Within r2SCAN, tetragonal lanthanum magnesium iridium boride La₂MgIr₅B₂ (space group No. 127) is found to have a formation enthalpy of -0.56 eV per atom.